Within r²SCAN with independent particles and HSE06's gap, at 589 nm, ZrGe2O6 [P-31m] is found to have a birefringence at 589 nm, if that lies below the direct gap of 0.003 and a refractive index at 589 nm, if that lies below the direct gap of 2.01.